Calculated properties

GaAlB2As4 [Ima2] | r2SCAN meta-GGA | orientationally averaged effective hole mass (harmonic average) 0.205 m_e | energy per atom referenced to the Amm2 atomic arrangement 15.63 meV/atom
Ca2MgCdO4 [Cmmm] | SG4 (remark: doubtful) | orientationally averaged effective hole mass (harmonic average) 0.852 m_e
HfSeH2 [R3m] | r2SCAN meta-GGA | orientationally averaged effective hole mass (harmonic average) 0.780 m_e
In7GaSe4S4 [P3m1], +1.5% biaxial strain in the (0001) plane | r2SCAN+D3(BJ) | orientationally averaged effective hole mass (harmonic average) 0.297 m_e | strain energy per atom 3.388 meV/atom | average in-plane stress (tensile positive) 1.338 GPa
MgPbCdZnTe4 [P2/m] | HSE06 hybrid DFT (remark: doubtful: the gap is so narrow that the bands may be inverted) | orientationally averaged effective hole mass (harmonic average) 0.254 m_e
K4H4TeSSe2 [Cm] | optB88-vdW | orientationally averaged effective hole mass (harmonic average) 0.826 m_e
AgBC4P4 [P-43m] | TPSS (remark: doubtful) | orientationally averaged effective hole mass (harmonic average) 2.439 m_e
Na2SeO4 [Cmcm], +1.5% uniaxial strain along [010] | DFT-LDA | orientationally averaged effective hole mass (harmonic average) 3.106 m_e
TlInMo2O8 [P-3m1] | DFT-LDA | orientationally averaged effective hole mass (harmonic average) 1.671 m_e | G_VRH 11.62 GPa | Young's modulus (Voigt–Reuss–Hill average) 32.53 GPa | elastic stiffness c11 93.86 GPa | elastic stiffness c12 59.77 GPa
RbAgH2Br4 [I222] | mTASK (remark: doubtful) | orientationally averaged effective hole mass (harmonic average) 3.019 m_e
Ba2Mg2AsSbF2 [P4mm] | r2SCAN meta-GGA (remark: doubtful) | orientationally averaged effective hole mass (harmonic average) 0.521 m_e
MgZn2SSe2 [Cmc21] | HLE17 | orientationally averaged effective hole mass (harmonic average) 0.577 m_e
InAl2B2As5 [P1], P1 order with 63% unlike pairs | DFT (PBEsol) | orientationally averaged effective hole mass (harmonic average) 0.392 m_e | configurational energy relative to the ordered Cm structure containing 37% unlike pairs -20.28 meV/atom
CuIn2Se3Cl [Cm] | DFT (PBEsol) (remark: doubtful: the gap is so narrow that the bands may be inverted) | orientationally averaged effective hole mass (harmonic average) 0.550 m_e
sphalerite-type CdSe | SCAN | orientationally averaged effective hole mass (harmonic average) 0.214 m_e [expt.: CdSe (P63mc): hole mass = 0.6 m_e (density-of-states)]
ZrSiO4 [I41/amd] | r2SCAN meta-GGA | orientationally averaged effective hole mass (harmonic average) 2.347 m_e
ScGaAl2N4 [P3m1] | mBEEF | orientationally averaged effective hole mass (harmonic average) 0.868 m_e
C4H8N10O8 [P-1], +0.8% biaxial strain in the (010) plane | r2SCAN+rVV10 (remark: doubtful) | orientationally averaged effective hole mass (harmonic average) 6.696 m_e
Al7PAs6 [R3m], +2% biaxial strain in the (0001) plane, other dimensions held | DFT (PBEsol) | orientationally averaged effective hole mass (harmonic average) 0.246 m_e | strain energy per atom 9.711 meV/atom | average in-plane stress (tensile positive) 3.361 GPa
MgCd2SSe2 [Immm] | OFR2 | orientationally averaged effective hole mass (harmonic average) 0.499 m_e
ZnGa2S4 [P-3m1] | MGGAC | orientationally averaged effective hole mass (harmonic average) 0.598 m_e
Si3Ge2Sn [I-4m2] | rSCAN | orientationally averaged effective hole mass (harmonic average) 0.140 m_e
SrInO6I [P312] | DFT (PBEsol) | orientationally averaged effective hole mass (harmonic average) 4.507 m_e | G_VRH 39.71 GPa | Young's modulus (Voigt–Reuss–Hill average) 103.5 GPa | elastic stiffness c11 188.5 GPa | elastic stiffness c12 99.52 GPa
LaMoN3 [P21/m], +2% biaxial strain in the (001) plane, other dimensions held | GAM (remark: doubtful) | orientationally averaged effective hole mass (harmonic average) 1.582 m_e